MgZnTe2 in P-4m2, -2.4% uniaxial strain along [001] by DFT-PBEsol -> lowest ω_opt(Γ) (< 0 if imaginary) 53.73 cm^-1, directionally averaged lattice thermal conductivity κL at room temperature 8.873 W/mK, lattice thermal conductivity perpendicular to the c axis at room temperature 9.613 W/mK, lattice thermal conductivity in the c direction at room temperature 7.392 W/mK, mean phonon thermal conductivity κph at room temperature, excluding phonon-isotope scattering 9.154 W/mK
KBiO3 in Pn-3 by DFT-r2SCAN -> computed minimum direct band gap with spin-orbit coupling 1.21 eV
orthorhombic Sr2Si in Pnma by DFT-r2SCAN -> magnetic moment 0.0 Bohr magnetons per atom
Sn4BiSb5 in I4/mmm by r2SCAN+rVV10 -> minimum Sn–Sb interatomic distance 3.02 Å, minimum Bi–Sb interatomic distance 3.08 Å
Pd3AuZn8 in C2/m by DFT-r2SCAN -> Pd 4d orbital occupancy per atom 9.6, centroid of the occupied Pd 4d PDOS (EF = 0) -3.40 eV, Au 5d orbital occupancy per atom 9.8, centroid of the occupied Au 5d PDOS (EF = 0) -5.31 eV, Zn 3d orbital occupancy per atom 10, centroid of the occupied Zn 3d PDOS (EF = 0) -7.84 eV
CsAl(SeO4)2 in P-3 by DFT-r2SCAN -> computed smallest direct gap 4.68 eV
C12H15N3O4 in P1 by r2SCAN+rVV10 -> CBM effective mass 18.00 mₑ
Pt2InGe in Pbcm by DFT-r2SCAN -> Ge quadrupolar coupling constant CQ (absolute value) 29.3 MHz, highest ν_NQR(Ge) 4.67 MHz
alpha-quartz SiO2 in P3221, arsenic–magnesium complex (As_Si–Mg_Si) by PBE0 (remark: As_Si–Mg_Si(-3) has rearranged away from the named sites; the host may rearrange around As_Si–Mg_Si(-3); As_Si–Mg_Si(-3) may not be converged) -> (3−/1−) thermodynamic transition level above the valence band edge 6.84 eV
AgCuTl2Cl6 in I4/mmm by DFT-r2SCAN -> computed VBM–CBM gap 0.0 eV
Ca6CoN5 in P63/mcm by r2SCAN shifted to the HSE06 gap -> long-wavelength refractive index 2.29, high-frequency dielectric constant 5.25, refractive index at 589 nm 2.51, double refraction at long wavelengths 0.197, birefringence at 589 nm 0.362, direct absorption onset at α = 1 μm⁻¹ 2.21 eV
Zn2(HPO3)2·5H2O in P-1 by DFT-r2SCAN -> energy above hull (E_hull) 10 meV/atom, cohesive energy (E_coh) 3.91 eV per atom, density ρ 2.38 g cm⁻³
BaNi4O8 in R-3m by r2SCAN+U -> Pugh ratio (K/G) 2.14, compressional wave velocity 5.82 km/s, S-wave velocity VS 3.12 km/s, Debye sound velocity vD 3.49 km/s, Debye temperature θD 434 K, κL,min 1.2 W/mK
Cu2CdGeTe2S2 in C2, nitrogen at the tellurium position by r2SCAN with HSE06 band edges -> (1−/0) thermodynamic transition level above the valence band edge 0.04 eV, (1−/0) thermodynamic transition level below the conduction band edge 1.01 eV
Rh3IrPt2 in P4/mmm, 193Ir Mössbauer spectrum by DFT-r2SCAN -> δ(Ir) relative to metallic Ir 0.57 mm/s
NbV2W in Fm-3m by DFT-r2SCAN -> Fermi-level density of states 1.26 per eV per atom